compound  space group  case  functional  remark  result
Ta4FeAs  P4/mcc  -  r²SCAN  -  mean Bader basin volume (Ta) 16.3 Å³; mean Bader basin volume (Fe) 14.1 Å³; mean Bader basin volume (As) 18.2 Å³
Cu6Zn3As4S12  P1  -  r²SCAN  -  mean Bader basin volume (Cu) 13.7 Å³; mean Bader basin volume (Zn) 13.0 Å³; mean Bader basin volume (As) 19.7 Å³; mean Bader basin volume (S) 23.2 Å³
SmCrS3  Pnma  -  r²SCAN  -  nearest neighbours (Cr–S) 2.37 Å; nearest neighbours (Sm–S) 2.91 Å
Ba16Pt3Ag5  Cm  -  r²SCAN  -  states at the Fermi level per eV per atom of its element (Ba 5d) 0.66; states at the Fermi level per eV per atom of its element (Pt 5d) 0.044; states at the Fermi level per eV per atom of its element (Ag 4d) 0.013
YMgFe4  F-43m  -  r²SCAN  -  states at the Fermi level 0.57 per eV per atom
AlF3  Cmcm  n-type conduction  r2SCAN+SOC  -  Seebeck coefficient at 300 K (doping 1e+18 per cm³) -424 μV/K; Seebeck coefficient at 300 K (doping 1e+19 per cm³) -232 μV/K; Seebeck coefficient at 300 K (doping 1e+20 per cm³) -79 μV/K
Ti2Zn2Al  Cmmm  -  r²SCAN  -  states at the Fermi level 0.46 per eV per atom
SnSiC  P-3m1  -  r²SCAN  without LO-TO splitting  highest zone-center phonon 813 cm⁻¹